First-principles data

[r2SCAN with HSE06 band edges] monoclinic CdS3Zn2 (Cc), V_{Zn} defect, Wyckoff position 4a (0.0, 0.25, 0.5): emission width at 300 K (electron capture at charge -1) = 0.34 eV
[r2SCAN+U] tetragonal BiF6LiNi (P42nm): net magnetic moment = 0.00 μB per atom
[r²SCAN] monoclinic Ca2Ge2NNi2 (C2/m): interband ε2 (3 eV) = 8.9, interband ε2 (5 eV) = 5.8
[r2SCAN+rVV10] Si(100) covered by BaWO4(001): work of separation = 0.97 J/m², shortest distance across = 1.76 Å, interface dipole = -1.75 eV
[r2SCAN+rVV10] monoclinic C4H20I8N2O4Sb2 (P21/c): mean electron effective mass = 2.30 electron masses
[r2SCAN+rVV10] triclinic C33H24N4 (P1): energy above hull = 195 meV/atom, cohesive energy = 5.37 eV/atom, density = 1.39 g/cm³
[r2SCAN+rVV10] Fm-3m Cu(100) on I41/amd BaCu2O2(001): shortest distance across = 2.06 Å, interface dipole = 2.00 eV
[r²SCAN] tetragonal AgCu3Ge4Y2 (P-4m2): width of hyperbolic range = 0.00 eV, mean interband ε2 from 800 to 2500 nm = 32
[r²SCAN] LiBi2InO6 (R3): mean electron effective mass = 1.40 electron masses
[MS2] AgAlSe2 (P-4m2) (remark: doubtful: it includes the strain energy of another functional's geometry): energy relative to the I-42d structure = 35.55 meV/atom
[r²SCAN] LaAg(CO3)2 (C2/c) (remark: elastically unstable): elastic constant (C44) = -1.5 GPa, elastic constant (C55) = 30.6 GPa, elastic constant (C66) = 48.5 GPa, elastic constant (C15) = 8.1 GPa, elastic constant (C25) = 2.2 GPa, elastic constant (C35) = 33.0 GPa
[r2SCAN+U] Na2Fe(SO4)2·2H2O (P21/c): elastic constant (C46) = -1.9 GPa
[r2SCAN+rVV10] beta-InSe (P63/mmc), at 600 K: median speed (heat carriers along the worst direction) = 0.98 km/s, median lifetime (heat carriers along the worst direction) = 42 ps
[HSE06] cubic GeNbRh (F-43m): complexity factor of the electrons in HSE06 = 3.7, electron mass in HSE06, in the lightest direction = 0.25 mₑ, electron mass in HSE06, in the heaviest direction = 0.25 mₑ, least vertical distance from the electrons' band to the next, near its edge, in HSE06 = 0.51 eV, assured complexity factor of the electrons in HSE06 = 3.7, assured density-of-states mass of the electrons in HSE06 = 0.61 mₑ
[r2SCAN with spin–orbit coupling] orthorhombic Ba5Sb4 (Cmce) (remark: The undoped crystal's own electrons and holes change the coefficient by 10 μV/K or more up to 10¹⁹ per cm³ at 600 K and up to 10²⁰ at 900 K, and the second set's often at heavier doping and lower temperature too. Those values hang on the gap, and on giving electrons and holes the same relaxation time. r2SCAN usually makes a gap too narrow. HSE06 gives these bands a gap of 0.69 eV): undoped Seebeck coefficient (300 K) = 309 μV/K, undoped Seebeck coefficient (600 K) = 143 μV/K, undoped Seebeck coefficient (900 K) = 63 μV/K
[PBEsol+DMFT] PdPtBr6 (R-3): largest lasting moment of a d shell in the paramagnet = 0.412 μB, largest instantaneous moment of a d shell = 0.980 μB, mass enhancement of the quasiparticles = 1.331
[r²SCAN] beta-HPd: reflectance (450 nm) = 40 %, reflectance (550 nm) = 50 %, reflectance (633 nm) = 58 %, reflectance (650 nm) = 59 %
[r²SCAN] cubic GaMgPtZr (F-43m): interband ε2 (0.5 eV) = 6.7, interband ε2 (0.75 eV) = 12, interband ε2 (1 eV) = 34, interband ε2 (1.25 eV) = 35, interband ε2 (1.5 eV) = 21, interband ε2 (2 eV) = 14
[r²SCAN] rhombohedral MgPdY4Zn2 (R-3m): shear modulus = 29.5 GPa, Young's modulus = 76.7 GPa, Poisson ratio = 0.30, density = 5.49 g/cm³, hydrostatic bulk modulus = 64.0 GPa, universal anisotropy index = 0.40
[r²SCAN] rhombohedral Ca3Ir2Zn (R-3c): formation energy = -0.37 eV per atom
[HSE06 with spin–orbit coupling] rhombohedral As4Ga4SZn (R3m), negative charge carriers (e⁻): highest power factor over relaxation time (with a coefficient of at least 100 microvolt per K, 300 K) = 1.1 ×10¹⁰ W/(m K² s), highest power factor over relaxation time (with a coefficient of at least 100 microvolt per K, 600 K) = 24 ×10¹⁰ W/(m K² s)
[r²SCAN] hexagonal NbRu5 (P-62m): density of states within about 0.2 eV of the Fermi level = 0.983 states/eV per atom, Drude plasma energy (mean over directions) = 5.185 eV, Drude plasma energy (in the basal plane) = 4.834 eV, Drude plasma energy (along c) = 5.824 eV, resistivity times mean free path, ρλ (mean over directions) = 7.424 10⁻¹⁶ Ω m², resistivity times mean free path, ρλ (in the basal plane) = 8.314 10⁻¹⁶ Ω m²
[r2SCAN+rVV10] monoclinic As3SnZn2 (Cc): elastic constant (C46) = -6.2 GPa
[HSE06] hexagonal C2CuGeMo4 (P-6m2), at the lattice parameters of Mo4AuGeC2: density of states within about 0.2 eV of the Fermi level = 0.399 states/eV per atom
[r2SCAN+rVV10] orthorhombic SbSe5Y7 (Cmcm): volume = 25.1 Å³ per atom
[r²SCAN] orthorhombic Mg6SnZn (Amm2): resistivity times mean free path along worst axis = 13.3 ×10⁻¹⁶ Ω m²
[r²SCAN] orthorhombic Nd2S3 (Pnma), T/K = 600: frequency below which heat is carried in 100 nm grains (50%) = 58 cm-1, frequency below which heat is carried in 100 nm grains (90%) = 134 cm-1
[r²SCAN] monoclinic Bi2O7Sn2 (Cc): binding energy of a hydrogen-like donor = 13.1 meV, orbital radius of a hydrogen-like donor = 22.6 Å, static permittivity that screens a point charge = 24.2
[r2SCAN+rVV10] rhombohedral GaI6Tl2Y (R3): energy above hull = 77 meV/atom, cohesive energy = 3.04 eV/atom, density = 5.20 g/cm³, formation energy with spin-orbit coupling = -0.914 eV/atom
[r²SCAN] CoIr3 (R-3m): net magnetic moment = 0.49 μB per atom
[r²SCAN] orthorhombic Ca3Pb2Pd3Tl (Amm2): states at the Fermi level per eV per atom of its element (Ca 3d) = 0.28, states at the Fermi level per eV per atom of its element (Pd 4d) = 0.15, states at the Fermi level per eV per atom of its element (Tl 6s) = 0.025, states at the Fermi level per eV per atom of its element (Tl 6p) = 0.74, states at the Fermi level per eV per atom of its element (Pb 6s) = 0.028, states at the Fermi level per eV per atom of its element (Pb 6p) = 0.61
[r²SCAN] monoclinic Al4Hf3Ti2 (C2/m): electrons per atom (filled shells, Hf 5d) = 3.1, band centre from the Fermi level (filled shells, Hf 5d) = -1.89 eV, electrons per atom (filled shells, Ti 3d) = 2.9, band centre from the Fermi level (filled shells, Ti 3d) = -1.23 eV, electrons per atom (filled shells, Al 3p) = 2.4, band centre from the Fermi level (filled shells, Al 3p) = -2.74 eV